Formula & Space group & Method & DOS at the Fermi level [per eV per atom] \\
\hline
tetragonal La2NiRh3Si4 (lanthanum nickel rhodium silicide) & P-4m2 & r2SCAN & 0.67 \\
cubic Ru2ZnGe (ruthenium zinc germanide) & Fm-3m & r2SCAN & 0.85 \\
monoclinic CCo2La2Si2 & C2/m & r2SCAN & 0.50 \\
monoclinic K3Ag2NiBr9 (potassium silver nickel bromide) & P21/m & r2SCAN+U+rVV10 & 0.22 \\
tetragonal La5Al2As (lanthanum aluminum arsenide) & I4/mcm & r2SCAN & 0.88 \\
hexagonal intermetallic Ta2PdGa3 & P63/mmc & r2SCAN & 0.32 \\
orthorhombic intermetallic SrAu2Al4 & Pnma & r2SCAN & 0.28 \\
tetragonal intermetallic MgTiIr2 & P4/mmm & r2SCAN & 0.15 \\
rhombohedral Na2CuMnI6 (sodium copper manganese iodide) & R3 & r2SCAN+U+rVV10 & 0.54 \\
tetragonal intermetallic MgCoGa5 & P4/mmm & r2SCAN & 0.39 \\
tetragonal Ag3Se4Si & I-42m & r2SCAN+rVV10 & 0.96 \\
rhombohedral intermetallic LaNiRh4Sn2 & R-3m & r2SCAN & 0.65 \\
MoIr2Pt & Ama2 & r2SCAN & 0.71 \\
monoclinic Gd6H2C3O & C2/m & r2SCAN & 0.20 \\
cubic GeP3Y4 & Pm-3m & r2SCAN & 0.27 \\
rhombohedral Pt3Te8 (platinum telluride) & R-3 & r2SCAN+rVV10 & 0.51 \\
orthorhombic Ca3Ag7Ge4 (calcium silver germanide) & Imm2 & r2SCAN & 0.27 \\
rhombohedral Zr2GaC (zirconium gallium carbide) & R3m & r2SCAN & 0.28 \\
La6CuTe5 & C2/m & r2SCAN+rVV10 & 0.58 \\
orthorhombic intermetallic ScZr3Ir2 & Pmc21 & r2SCAN & 0.81 \\
tetragonal intermetallic TaMo2 & I4/mmm & r2SCAN & 0.37 \\
Ti2V2Ni & I4/mmm & r2SCAN & 1.06 \\
tetragonal intermetallic TaPdPt6 & P4/mmm & r2SCAN & 0.90 \\
orthorhombic AgAu3Si (silver gold silicide) & Amm2 & r2SCAN & 0.29 \\